DFT results

We ran DFT (r2SCAN) on monoclinic FeRhPt<sub>4</sub> (P2/m) and found that its formation energy is -0.16 eV per atom. When C20H13N3OS (P-1) is calculated with r2SCAN+SOC, the valence spin splitting is 0.00 meV, the valence spin splitting coefficient α is 0.00 eV Å, the conduction spin splitting is 0.00 meV and the conduction spin splitting coefficient α is 0.00 eV Å. When Cu3Si (Pmmn) is calculated with DFT (r2SCAN), the mean on site force constant (Cu) is 107 N/m and the mean on site force constant (Si) is 117 N/m. When monoclinic C<sub>17</sub>H<sub>12</sub>BrCl<sub>4</sub>NO<sub>2</sub> (P2<sub>1</sub>) is calculated with r2SCAN+rVV10, the electrons per atom (filled shells, N 2p) is 3.6, the band centre from the valence band top (filled shells, N 2p) is -3.68 eV, the electrons per atom (filled shells, Br 4p) is 5.0, the band centre from the valence band top (filled shells, Br 4p) is -1.91 eV, the electrons per atom (filled shells, Cl 3p) is 5.1 and the band centre from the valence band top (filled shells, Cl 3p) is -3.02 eV. When cubic FeRuRhGe (F-43m) is calculated with HISS (remark: without LO-TO splitting), the highest zone-center phonon frequency is 249 cm⁻¹. When monoclinic Th<sub>4</sub>N<sub>4</sub>ClF<sub>3</sub> (Cm) is calculated with hybrid DFT (HSE06), the computed band gap is 3.27 eV. When a random alloy of Au0.762Pt0.238Al2 (Fm-3m) is calculated with DFT (r2SCAN), the mixing energy is -7.0 meV/atom, the interaction parameter is -0.115 eV per shared site, the density is 7.75 g/cm³ and the volume above Vegard's law is 0.2 %. When triclinic C<sub>16</sub>H<sub>17</sub>NO<sub>2</sub> (P-1) is calculated with hybrid DFT (HSE06), the computed band gap is 3.83 eV. We ran DFT (r2SCAN) on ScAl2F9 (P-3m1) and found that its mean electronic relative permittivity is 1.956, its long-wavelength refractive index (mean over directions) is 1.399 and its birefringence (extraordinary less ordinary index) is 0.005. When rhombohedral Ba<sub>7</sub>Sn(BO<sub>3</sub>)<sub>6</sub> (R-3) is calculated with DFT (r2SCAN), the electron Frohlich coupling is 3.59, the electron polaron binding is 171 meV, the electron polaron mass is 1.5 m_e, the hole Frohlich coupling is 17.0 and the mean longitudinal polar phonon is 45 meV. We ran r2SCAN+rVV10 with dielectric-dependent hybrid r2SCAN band edges on F-43m CdSe(110) on I-42d AgAlTe2(110) (remark: not checked against measurements) and found that its valence offset (film less substrate) is -0.79 eV and its conduction offset (film less substrate) is -1.32 eV. We ran hybrid DFT (HSE06) on orthorhombic TlSn<sub>2</sub>Br<sub>5</sub> (Pna2<sub>1</sub>) and found that its density-of-states mass of the holes in HSE06 is 1.82 mₑ, its complexity factor of the holes in HSE06 is 1.1, its hole mass in HSE06, in the lightest direction is 0.94 mₑ, its hole mass in HSE06, in the heaviest direction is 3.19 mₑ, its least vertical distance from the holes' band to the next, near its edge, in HSE06 is 0.13 eV and its assured complexity factor of the holes in HSE06 is 1.1.